Simulation summary

PdNb2Se5 [#12] by DFT-r2SCAN -> Pd 4d partial density of states at the Fermi level per eV per Pd atom 0.18, Nb 4d partial density of states at the Fermi level per eV per Nb atom 0.70, Se 4p partial density of states at the Fermi level per eV per Se atom 0.15
BiZr2Sc [#82] by DFT-r2SCAN (remark: the magnetic order is undecided) -> net spin moment 0.11 μB per atom
ZnMg4Se5 [#36] by r2SCAN, at 300 K with vibrations -> mean atomic volume at T = 300 K (r²SCAN, lattice vibrations included) 25.77 A^3/atom
a-Ti–Nb–Bi–O (17.8 at.% Ti, 8.6 at.% Nb, 6.6 at.% Bi and 67 at.% O) by r2SCAN+rVV10 (remark: a learned potential made the glass) -> specific heat capacity in the harmonic approximation at 100 K 0.187 J/g·K, specific heat capacity in the harmonic approximation at 150 K 0.283 J/g·K, specific heat capacity in the harmonic approximation at 200 K 0.359 J/g·K, specific heat capacity in the harmonic approximation at 250 K 0.415 J/g·K, specific heat capacity in the harmonic approximation at 300 K 0.456 J/g·K, specific heat capacity in the harmonic approximation at 400 K 0.509 J/g·K
Hf2TeS6 [C2/m] by r2SCAN + SOC -> spin-splitting energy ΔE (VB) 0.00 meV, linear-in-k valence-band spin-splitting parameter 0.00 eV Å, CB spin splitting 0.00 meV, conduction band spin splitting parameter α_c 0.00 eV Å
Co4Rh3Ni [#99] by DFT-PBEsol -> a 2.593 Å, lattice parameter c 13.88 Å, D_calc 10.73 g/cc, mean nearest-neighbour (NN) spacing 2.497 Å, minimum first-shell distance around Ni 2.565 Å, distance from Ni to its farthest first-shell neighbor 2.593 Å
single-layer α-In2Se3 (tetrahedral In down) contacted by Ag(100) by r2SCAN+rVV10 -> rigid work of separation 0.553 J/m², vertical distance between the monolayer and the surface 2.656 Å, work function Φ of the contact 4.301 eV, vacuum level shift on adding the 2D layer 1.138 eV
Al3CoY8 [#186] by DFT-r2SCAN -> Y–Co nearest-neighbor distance 2.72 Å, Y–Al nearest-neighbor distance 3.01 Å
WCsCl6 [#15] by DFT-HSE06 -> max. abs. magnetic moment per W atom (within atomic spheres) 0.60 μ_B
MnSbS2 [#13] by DFT-r2SCAN -> formation energy -0.55 eV per atom
Pd2BaPAs [#139], neutral P vacancy defect, supercell size: 30 atoms by DFT-PBEsol -> N(E) within ~0.4 eV of E_F 0.445 states/eV per atom
Au2Pd3Mg2 [#12] by DFT-r2SCAN -> shear elastic modulus 42.7 GPa, Young's modulus (Y) 115 GPa, Poisson coefficient 0.35, D_calc 11.2 g/cc, bulk modulus under hydrostatic loading 129 GPa, universal anisotropy 0.89
SiTe [Cmc21], sheet, 1 layer by optPBE-vdW -> cleavage energy E_cl 0.31 J/m²
BaCuZnAl [R3m] by vdW-DF -> atomic volume 25.0 A^3/atom
TiCaSiO5 [#15], self-trapped hole (STH) by DFT-r2SCAN -> self-trapping energy 0.99 eV, height of the level above the top of the valence band 2.37 eV, energy cost of the lattice distortion 1.38 eV, hopping activation energy E_a 0.45 eV
MnZnTl2F6 [#225] by r2SCAN+U -> 3d orbital population per Mn atom (occupied states) 5.1, VBM-referenced center of mass of the occupied Mn 3d partial DOS -1.91 eV, 2p orbital population per F atom (occupied states) 5.7, VBM-referenced center of mass of the occupied F 2p partial DOS -4.12 eV
C10H11CoNO8 [#4] by r2SCAN+rVV10 -> elastic stiffness C44 24.3 GPa, elastic stiffness C55 25.8 GPa, elastic stiffness C66 19.8 GPa, elastic stiffness C15 16.5 GPa, elastic stiffness C25 0.9 GPa, elastic stiffness C35 22.7 GPa
ZnPt7Ge2 [#139] by DFT-r2SCAN -> atomic volume 15.9 A^3/atom
Sc3YO6 [#206], holes by HSE06 + SOC -> maximum S²σ/τ at 300 K 18 ×10¹⁰ W/(m K² s), maximum S²σ/τ at 600 K 29 ×10¹⁰ W/(m K² s), maximum S²σ/τ at 900 K 33 ×10¹⁰ W/(m K² s)
HgCdC2O6 [#15] by DFT-r2SCAN -> EFG V_zz (Cd) 3.35 ×10²¹ V/m², quadrupole asymmetry parameter for cadmium 0.37, quadrupole asymmetry parameter for carbon 0.13
ScMg2SbO6 [#146] by DFT-r2SCAN -> frequency ω of the strongest infrared-active mode 429 1/cm, band strength A of the most intense IR absorption 1668 km/mol, total infrared intensity 8121 km/mol, wavenumber of the highest-lying longitudinal polar phonon 762 1/cm
W2TeSe3 [#6] by r2SCAN+rVV10 -> total DOS at the Fermi energy calculated with SOC 0.08 per eV per atom
Mg2Zr5ScRu4 [I4/mmm] by DFT-PBEsol -> formation energy -0.38 eV per atom
SrRbH2F [#123] by DFT-r2SCAN -> atomic volume 21.7 A^3/atom
LaCu2Al [R-3m] by DFT-r2SCAN (remark: metallic, and in good metals electrons carry most of the heat) -> K/G 2.77, longitudinal speed of sound 4.31 km s⁻¹, shear sound velocity 2.13 km s⁻¹, average sound velocity 2.39 km s⁻¹, Debye temperature θ_D 263 K, theoretical minimum κ_L 0.65 W/(m K)
Cd2BaGe2 [#139] by DFT-r2SCAN (remark: metallic, and in good metals electrons carry most of the heat) -> K/G 1.90, longitudinal speed of sound 3.62 km s⁻¹, shear sound velocity 2.01 km s⁻¹, average sound velocity 2.24 km s⁻¹, Debye temperature θ_D 228 K, theoretical minimum κ_L 0.50 W/(m K)
R3m MoS2(0001) on F-43m AlSb(111)B by r2SCAN+rVV10 -> separation work 0.35 J/m², shortest interfacial contact distance 2.43 Å, interfacial dipole 0.33 eV
Sc9Mg3O2 [P-3m1] by DFT-r2SCAN -> formation energy -0.92 eV per atom
P42/mnm TaO2(110) on Pnma SrY2O4(100) by r2SCAN+rVV10 with HSE06 band edges (remark: this method failed a lab check: a barrier's change between two metals on one substrate) -> Schottky barrier height for electrons 2.23 eV, Schottky barrier height for holes 3.07 eV
SnSi4C [Imm2] by r2SCAN+SOC -> theoretical bandgap energy 0.00 eV
BaNa2Si2O6 [#4] by DFT-r2SCAN -> elastic stiffness C11 91.1 GPa, elastic stiffness C12 28.7 GPa, elastic stiffness C13 46.2 GPa, elastic stiffness C22 118 GPa, elastic stiffness C23 50.6 GPa, elastic stiffness C33 114 GPa
MoNiKO4F [#15] by DFT-HSE06 -> mean AM spin splitting at the HSE06 level 0.032 eV